DFT results

orthorhombic PdNiCo$_4$Zr$_4$ [Pmmm], superlattice with a 1 + 1 repeat by PET-OMat-S (machine-learned potential) -> formation energy -0.37 eV/atom
monoclinic Ga$_2$Pt$_8$Ta [C2/m] by r²SCAN -> mean Bader basin volume (Ta) 11.6 Å³, mean Bader basin volume (Pt) 17.1 Å³, mean Bader basin volume (Ga) 10.2 Å³
cubic SnFeBa$_2$O$_6$ [Fm-3m] by r2SCAN+U -> permittivity at 633 nm (ε1) 0.33, permittivity at 633 nm (ε2) 1.2
a-B$_{22}$C$_{10}$N$_6$Si$_{62}$ (2.080 g/cm3) by r2SCAN+rVV10 (remark: a learned potential made the glass) -> Young's modulus 110.070 GPa, mean bond length 2.096 Å, formation energy 0.270 eV/atom, pressure -4.348 GPa
orthorhombic AlPd$_2$Ba$_2$ [Fdd2] by r²SCAN -> resistivity times mean free path along worst axis 43.1 ×10⁻¹⁶ Ω m²
HgMn(SCN)4 [I-4] by r2SCAN shifted to the HSE06 gap -> refractive index at 589 nm (across c) 2.15, refractive index at 589 nm (along c) 1.88
cubic Bi$_5$AgTe$_8$ [F-43m] by r2SCAN+rVV10 -> electrons per atom (filled shells, Ag 4d) 9.9, band centre from the valence band top (filled shells, Ag 4d) -3.74 eV, electrons per atom (filled shells, Bi 6s) 2.0, band centre from the valence band top (filled shells, Bi 6s) -10.59 eV, electrons per atom (filled shells, Bi 6p) 2.5, electrons per atom (filled shells, Te 5s) 1.9
orthorhombic NbAlO$_4$ [Pnc2], under uniaxial strain of +2.4% in the [100] direction by TM -> computed band gap 3.08 eV
rhombohedral OsNiLa$_2$O$_6$ [R-3] by r2SCAN+U -> electron mass (in the ab plane) 2.4 m_e, electron mass (along c) 2.1 m_e
Nb5W3 [P4/mmm] by r²SCAN -> states at the Fermi level 0.85 per eV per atom
a-Ta$_2$O$_5$-TiO$_2$-Nb$_2$O$_5$ (molar ratio 40.9:54:5.1) by r2SCAN+rVV10 (remark: a learned potential made the glass) -> density 6.203 g/cm³, Young's modulus 95.351 GPa, mean coordination of the cations 5.607, mean bond length 1.947 Å, formation energy -3.090 eV/atom
monoclinic Mo$_6$WTa$_2$ [C2/m] by HSE12s -> computed band gap 0.00 eV